DFT results

Compound; Space group; Method; Magnetic moment per formula unit [μB]
K4OsO4; I4/m; r²SCAN; 0.00
manganese zinc germanide (MnZnGe); #63; r²SCAN; 0.00
Gd2Mo2O7; I41/a; r2SCAN+U; 18.00
strontium zinc oxysulfide; #186; r²SCAN; 0.00
LiMnBr3; P6322; r2SCAN+U+rVV10; 0.00
Ag2HgSiSe4; I-4; r2SCAN+rVV10; 0.00
rubidium cobalt trichloride; #194; r2SCAN+U+rVV10; 0.00
Ti10Ga3As3; P-62m; r²SCAN; 0.00